DFT results

In the lab, Ni3B (Pnma) shows a Sommerfeld coefficient of 11.2 mJ/(mol K²) (single crystal) and a density of 8.17 g/cm³ (298 K). r²SCAN gives monoclinic Ni<sub>3</sub>B (space group P2<sub>1</sub>/m, No. 11) an energy above hull of 87 meV/atom, a cohesive energy of 5.19 eV/atom, a states at Fermi level of 0.55 per eV per atom, an unenhanced Sommerfeld coefficient of 5.20 mJ/(mol K²) and a density of 8.33 g/cm³.
r²SCAN predicts that Ca5Rh2Sn (space group I4/mcm) has an energy above hull of 0.0 meV/atom, a cohesive energy of 3.59 eV/atom, a states at Fermi level of 0.34 per eV per atom, an unenhanced Sommerfeld coefficient of 6.40 mJ/(mol K²), a density of 4.01 g/cm³ and a formation energy with spin-orbit coupling of -0.517 eV/atom.
r2SCAN+U gives Fe2Ge3O8 (space group C2/m) an isochoric heat capacity (50 K) of 23 J/(mol K), an isochoric heat capacity (100 K) of 78 J/(mol K), an isochoric heat capacity (200 K) of 176 J/(mol K), an isochoric heat capacity (298 K) of 234 J/(mol K), an isochoric heat capacity (600 K) of 296 J/(mol K) and an isochoric heat capacity (1000 K) of 313 J/(mol K).
r²SCAN predicts that amorphous Fe86Hf8C6 (remark: a learned potential made the glass) has a vibrational entropy at 300 K of 3.56 k_B per atom and a zero-point energy of 38.3 meV/atom.
r2SCAN+rVV10 gives rhombohedral Sn<sub>3</sub>TeSe<sub>8</sub> (space group R-3m, No. 166) a vibrational entropy (50 K) of 70 J/(mol K), a vibrational entropy (100 K) of 188 J/(mol K), a vibrational entropy (200 K) of 364 J/(mol K), a vibrational entropy (298 K) of 476 J/(mol K), a vibrational entropy (600 K) of 682 J/(mol K) and a vibrational entropy (1000 K) of 834 J/(mol K).
PBEsol+DMFT predicts that monoclinic HfZr<sub>2</sub>Ti<sub>3</sub>Al<sub>6</sub> (space group C2/m, No. 12) has an electronic heat capacity coefficient γ of 27.43 mJ/(mol K²).
r²SCAN gives tetragonal V<sub>2</sub>CrRu (space group P4/mmm, No. 123) an energy above hull of 19 meV/atom, a cohesive energy of 5.04 eV/atom, a states at Fermi level of 0.52 per eV per atom, an unenhanced Sommerfeld coefficient of 4.92 mJ/(mol K²) and a density of 8.07 g/cm³.
r²SCAN predicts that tetragonal Sr<sub>2</sub>MgIn<sub>7</sub> (space group P-4m2, No. 115) has an energy above hull of 4 meV/atom, a cohesive energy of 2.63 eV/atom, a states at Fermi level of 0.25 per eV per atom, an unenhanced Sommerfeld coefficient of 6.0 mJ/(mol K²) and a density of 5.85 g/cm³.
r²SCAN gives orthorhombic LuMn<sub>2</sub> (space group Cmcm, No. 63) an energy above hull of 15 meV/atom, a cohesive energy of 3.70 eV/atom, a states at Fermi level of 0.72 per eV per atom, an unenhanced Sommerfeld coefficient of 5.13 mJ/(mol K²) and a density of 8.63 g/cm³.
PET-OMAD-S (machine-learned potential) predicts that cubic SnCuGe (space group F-43m, No. 216) has a lowest optical phonon at the zone centre (negative if imaginary) of 116.2 cm⁻¹, a mean linear thermal expansion coefficient at 300 K of 9.966 10⁻⁶/K, a mean Grüneisen parameter at 300 K of 1.095, a heat capacity at constant pressure at 300 K of 73.38 J/(mol K) and an entropy at 298.15 K of 127.95 J/(mol K).
r²SCAN predicts that rhombohedral BaIrF<sub>6</sub> (space group R-3, No. 148) has an isochoric heat capacity (50 K) of 45.6 J/(mol K), an isochoric heat capacity (100 K) of 94.4 J/(mol K), an isochoric heat capacity (200 K) of 144.8 J/(mol K), an isochoric heat capacity (298 K) of 168.0 J/(mol K), an isochoric heat capacity (600 K) of 190.4 J/(mol K) and an isochoric heat capacity (1000 K) of 196.0 J/(mol K).
As measured, Cu (Fm-3m) has a Grüneisen parameter of 2.04 (thermodynamic identity) and a standard entropy of 33.32 J/(mol K) (298 K). As measured, Cu (cubic, Fm-3m) has a linear thermal expansion coefficient of 17 10⁻⁶/K (298 K). As measured, Cu (fcc, Fm-3m) has a heat capacity of 24.8 J/(mol K) (293 K). r²SCAN gives dhcp Cu a lowest optical phonon at the zone centre (negative if imaginary) of 77.48 cm⁻¹, a mean linear thermal expansion coefficient at 300 K of 14.41 10⁻⁶/K, a mean Grüneisen parameter at 300 K of 2.035, a heat capacity at constant pressure at 300 K of 24.32 J/(mol K) and an entropy at 298.15 K of 31.90 J/(mol K).
PBEsol+DMFT predicts that tetragonal YFe<sub>2</sub>GeP (space group I4mm, No. 107) has an electronic heat capacity coefficient γ of 8.015 mJ/(mol K²).
r²SCAN predicts that hexagonal V<sub>4</sub>ZnGeC<sub>2</sub> (space group P-6m2, No. 187) has an energy above hull of 37 meV/atom, a cohesive energy of 5.38 eV/atom, a states at Fermi level of 0.56 per eV per atom, an unenhanced Sommerfeld coefficient of 10.48 mJ/(mol K²) and a density of 6.43 g/cm³.
r²SCAN predicts that orthorhombic La<sub>4</sub>AlSi<sub>3</sub> (space group Pmm2, No. 25) has an energy above hull of 17 meV/atom, a cohesive energy of 4.90 eV/atom, a states at Fermi level of 0.55 per eV per atom, an unenhanced Sommerfeld coefficient of 10.40 mJ/(mol K²) and a density of 5.15 g/cm³.
r²SCAN gives orthorhombic Ti<sub>2</sub>VAl (space group Cmcm, No. 63) an energy above hull of 3 meV/atom, a cohesive energy of 4.69 eV/atom, a states at Fermi level of 0.56 per eV per atom, an unenhanced Sommerfeld coefficient of 5.28 mJ/(mol K²) and a density of 4.49 g/cm³.
r²SCAN predicts that Yb2O2S (space group P-3m1) has a vibrational entropy (50 K) of 10.0 J/(mol K), a vibrational entropy (100 K) of 36.0 J/(mol K), a vibrational entropy (200 K) of 86.0 J/(mol K), a vibrational entropy (298 K) of 125.5 J/(mol K), a vibrational entropy (600 K) of 205.5 J/(mol K) and a vibrational entropy (1000 K) of 267.5 J/(mol K).
r2SCAN+rVV10 predicts that amorphous Hf-Ti-Si-O (cation ratio Hf:Ti:Si = 53:25:22) (remark: a learned potential made the glass) has a vibrational entropy at 300 K of 2.18 k_B per atom and a zero-point energy of 77.7 meV/atom.
r2SCAN+U gives tetragonal Ni<sub>2</sub>O(PO<sub>4</sub>) (space group I4<sub>1</sub>/amd, No. 141) an energy above hull of 33 meV/atom, a states at Fermi level of 0.21 per eV per atom, an unenhanced Sommerfeld coefficient of 3.84 mJ/(mol K²) and a density of 4.54 g/cm³.
r²SCAN predicts that tetragonal In<sub>2</sub>S<sub>2</sub>Te (space group I4<sub>1</sub>md, No. 109) has a lowest optical phonon at the zone centre (negative if imaginary) of 34.67 cm⁻¹, a mean linear thermal expansion coefficient at 300 K of 8.045 10⁻⁶/K, a mean Grüneisen parameter at 300 K of 0.378, a heat capacity at constant pressure at 300 K of 116.70 J/(mol K) and an entropy at 298.15 K of 195.30 J/(mol K).
In the lab, V2CAs (P63/mmc) shows a Sommerfeld coefficient of 11.68 mJ/(mol K²) (MAX phase, low-temperature heat capacity) and a density of 6.63 g/cm³ (theoretical density from lattice parameters). r²SCAN predicts that V<sub>2</sub>CAs MAX phase has an energy above hull of 12 meV/atom, a cohesive energy of 5.58 eV/atom, a states at Fermi level of 0.59 per eV per atom, an unenhanced Sommerfeld coefficient of 5.52 mJ/(mol K²) and a density of 6.66 g/cm³.
r²SCAN gives monoclinic Y<sub>2</sub>Ni<sub>2</sub>GaAl (space group Pm, No. 6) an energy above hull of 20 meV/atom, a cohesive energy of 4.61 eV/atom, a states at Fermi level of 0.77 per eV per atom, an unenhanced Sommerfeld coefficient of 10.86 mJ/(mol K²) and a density of 6.08 g/cm³.
r²SCAN gives tetragonal In<sub>2</sub>Ga<sub>9</sub>Sn (space group P4/mmm, No. 123) an energy above hull of 160 meV/atom, a cohesive energy of 2.64 eV/atom, a states at Fermi level of 0.39 per eV per atom, an unenhanced Sommerfeld coefficient of 11.2 mJ/(mol K²), a density of 6.66 g/cm³ and a formation energy with spin-orbit coupling of 0.161 eV/atom.
r2SCAN, harmonic predicts that orthorhombic Ti<sub>5</sub>Si<sub>4</sub> (space group Pnma, No. 62) has a vibrational entropy at 298 K by r2SCAN of 189.9 J/(mol K), a highest phonon at Γ without the LO shift by r2SCAN of 497 cm⁻¹, a most imaginary phonon (negative, or 0 if there is none) by r2SCAN of 0 cm⁻¹, a lowest optical phonon at Γ (negative if imaginary) by r2SCAN of 98 cm⁻¹, a mean phonon frequency by r2SCAN of 280 cm⁻¹ and a zero-point energy by r2SCAN of 52.1 meV per atom.
r2SCAN+rVV10 gives Ca3AgP (space group Pnma) an energy above hull of 71 meV/atom, a cohesive energy of 3.40 eV/atom, a states at Fermi level of 0.54 per eV per atom, an unenhanced Sommerfeld coefficient of 6.35 mJ/(mol K²) and a density of 3.14 g/cm³.
r²SCAN gives cubic MgRh<sub>2</sub>Al (space group Fm-3m, No. 225) an energy above hull of 0.0 meV/atom, a cohesive energy of 4.94 eV/atom, a states at Fermi level of 0.27 per eV per atom, an unenhanced Sommerfeld coefficient of 2.52 mJ/(mol K²) and a density of 7.74 g/cm³.
r²SCAN predicts that orthorhombic CeCoSi<sub>2</sub> (space group Cmcm, No. 63) has an energy above hull of 0.0 meV/atom, a cohesive energy of 5.24 eV/atom, a states at Fermi level of 0.80 per eV per atom, an unenhanced Sommerfeld coefficient of 7.56 mJ/(mol K²) and a density of 6.38 g/cm³.
r²SCAN gives monoclinic Ba<sub>2</sub>Ga<sub>2</sub>Al (space group C2/m, No. 12) an energy above hull of 53 meV/atom, a cohesive energy of 3.09 eV/atom, a states at Fermi level of 0.46 per eV per atom, an unenhanced Sommerfeld coefficient of 5.40 mJ/(mol K²) and a density of 4.92 g/cm³.
PBEsol+DMFT gives orthorhombic YNi<sub>4</sub>Ge (space group Cmmm, No. 65) an electronic heat capacity coefficient γ of 12.348 mJ/(mol K²).
r²SCAN gives tetragonal SrMg<sub>8</sub>Ir<sub>4</sub> (space group I4/mmm, No. 139) an energy above hull of 36 meV/atom, a cohesive energy of 3.70 eV/atom, a states at Fermi level of 0.53 per eV per atom, an unenhanced Sommerfeld coefficient of 16.4 mJ/(mol K²), a density of 7.20 g/cm³ and a formation energy with spin-orbit coupling of -0.321 eV/atom.
r²SCAN gives monoclinic Fe<sub>2</sub>Sb<sub>3</sub>As (space group Pm, No. 6) an energy above hull of 90 meV/atom, a cohesive energy of 3.25 eV/atom, a states at Fermi level of 0.29 per eV per atom, an unenhanced Sommerfeld coefficient of 4.02 mJ/(mol K²), a density of 7.69 g/cm³ and a formation energy with spin-orbit coupling of 0.053 eV/atom.
r²SCAN gives trigonal KPdIrO<sub>6</sub> (space group P312, No. 149) an energy above hull of 95 meV/atom, a cohesive energy of 4.00 eV/atom, a states at Fermi level of 0.37 per eV per atom, an unenhanced Sommerfeld coefficient of 7.83 mJ/(mol K²), a density of 5.21 g/cm³ and a formation energy with spin-orbit coupling of -0.776 eV/atom.